Calculations on Pt2IrV3 (space group Imma) with DFT (r2SCAN) yield a theoretical band gap Eg of 0.00 eV. With hybrid DFT (HSE06), we obtain for AlB3N3P (space group R3m) a theoretical band gap Eg of 0.00 eV. With hybrid DFT (HSE06), we obtain for AgSr2P (space group R-3m) a theoretical band gap Eg of 1.21 eV. Calculations on Mg2AgO6I (space group R3) (R3 order with 88% unlike pairs) with N12-SX yield a theoretical band gap Eg of 1.78 eV.